Simulation summary

TiP2O7 (Pc, monoclinic) / r2SCAN+rVV10 / energy relative to competing phases 124 meV atom⁻¹
KNaB2Te2O10 (Pna2_1, orthorhombic) / r²SCAN / energy relative to competing phases 5 meV atom⁻¹ / E_coh per atom 4.72 eV per atom
Cu2HgSiTe3S (Cm, monoclinic) / r²SCAN (remark: with spin-orbit coupling) / energy relative to competing phases 53 meV atom⁻¹
BaSiBi2 (P2_1, monoclinic) / r²SCAN / energy relative to competing phases 63 meV atom⁻¹
KTaSe2 (P6_3/mmc, hexagonal) / r2SCAN+rVV10 (remark: with spin-orbit coupling) / energy relative to competing phases 55 meV atom⁻¹